r2SCAN predicts that NaBa4O4 [I4/m] has a cell volume V (Z = 2) of 426.4 Å³.

r2SCAN+D3(BJ) predicts that 2H-WSSe has a cell volume V (6 atoms) of 115.0 Å³.